- AuCuIn2O4 (space group P-6m2), at 4 GPa: HSE06 calculated energy band gap 1.3 eV
- Ba5BiAt5 (space group C2/m): r²SCAN+rVV10 calculated energy band gap 0.0 eV
- Sc3InSe3S3 (space group R3): LDA calculated energy band gap 1.0 eV
- FrAuNpSe3 (space group Cmcm): r²SCAN+rVV10 calculated energy band gap 0.7 eV
- Li2ZnSiTe4 (space group I-42m): r²SCANh calculated energy band gap 1.9 eV
- PbGe3Te4 (space group R3m): QSGW calculated energy band gap 0.9 eV
- Sc5ZrCu4 (space group P4mm): r²SCAN calculated energy band gap 0.0 eV
- Pb4MgSeS4 (space group I4/m): HSE06 calculated energy band gap 1.6 eV